Cu2S (Pn-3m) was studied in optB88-vdW, where its volume of the unit cell (6 atoms) equals 121.8 Å³.
Within MACE-MPA-0 (machine-learned potential), HfCa3CAs2 (P-6m2, hexagonal) is found to have a volume of the unit cell (7 atoms) of 175.9 Å³.
MgH2P2O5 (P-4, tetragonal) was studied in PBE, where its volume of the unit cell (Z = 2) equals 427.2 Å³.
Within r²SCAN, zincblende beryllium selenide (F-43m, cubic) is found to have a volume of the unit cell (Z = 4) of 137.9 Å³.
Zn2Hg3Se2Te3 (Cm) was studied in r²SCAN, where its volume of the unit cell equals 600.5 Å³ and its number of formula units Z equals 2.
Within PBE0, In2Ga3P4Sb (R3m) is found to have a volume of the unit cell (hexagonal axes) of 722.4 Å³ and a number of atoms in the cell of 30.
Within LDA, AlCuPd2 (P4/mmm, tetragonal) is found to have a volume of the unit cell of 52.07 Å³ and a number of atoms in the cell of 4.
wurtzite gallium phosphide was studied in WC, where its volume of the unit cell (Z = 2) equals 82.04 Å³.